Simulation summary

| crystal | space group | method | result |
|---|---|---|---|
| ordered K0.25Na0.75 | Fm-3m, no. 225 | DFT (PBE) | unit-cell volume 711.5 Å³; number of atoms in the cell 16 |
| W5N6 | P63/mcm, no. 193 | r2SCAN meta-GGA | unit-cell volume 231.2 Å³; number of formula units Z 2 |
| YZrAl | P4/nmm | HSE06 hybrid DFT | unit-cell volume (Z = 2) 150.2 Å³ |
| Be2AlSi2O7F | P312, no. 149 | r2SCAN meta-GGA | unit-cell volume (13 atoms) 122.6 Å³; volume per atom 9.430 Å³ |
| eta2-AlCu | C2/m | EAM (force field) | unit-cell volume (20 atoms) 268.8 Å³ |
| oxygen | I4/mmm, no. 139 | r²SCAN+D3(BJ) | unit-cell volume (4 atoms) 41.88 Å³; volume per atom 10.47 Å³ |
| Ti2PbO2 | I4/mmm | MACE-MPA-0 (machine-learned potential) | unit-cell volume 144.0 Å³; number of atoms in the cell 10 |
| AuAg9InBi | Pm, no. 6 | DFT (PBEsol) | unit-cell volume (Z = 1) 216.1 Å³; volume per atom 18.01 Å³ |
| ZnCd4S2Se3 | R3m, no. 160 | r2SCAN meta-GGA | unit-cell volume (hexagonal axes) 786.0 Å³; number of formula units Z 3 |
| HgGaAlSe4 | I-4 | PET-OMAD-S+D3(BJ) (machine-learned potential) | unit-cell volume (14 atoms) 337.0 Å³; volume per atom 24.07 Å³ |
| Rb2SnClI5 | I4mm, no. 107 | DFT (PBEsol) | unit-cell volume (Z = 2) 727.5 Å³; volume per atom 40.42 Å³ |
| Mg3Pd3As4 | P-43m, no. 215 | MACE-MPA-0 (machine-learned potential) | unit-cell volume (10 atoms) 215.5 Å³ |
| BGO | I-43d, no. 220 | HSE06 hybrid DFT | unit-cell volume (76 atoms) 1192 Å³ |
| Ta2MoMn | Fm-3m, no. 225 | MACE-MPA-0 (machine-learned potential) | unit-cell volume 251.7 Å³; number of atoms in the cell 16 |
| YAgAl | Imm2, no. 44 | r2SCAN meta-GGA | unit-cell volume 258.1 Å³; number of formula units Z 4 |
| MoOS | F-43m | PET-OMat-S (machine-learned potential) | unit-cell volume (Z = 4) 172.6 Å³ |